Computed values

With AM05, we obtain for MnNi2Pd3Ge3 in Amm2, No. 38 a conventional cell volume of 246.5 Å³ and a number of formula units Z of 2.
Calculations on Sc3Ag4Ge2 in P-62m, No. 189 with r²SCAN yield a unit cell volume (9 atoms) of 168.8 Å³.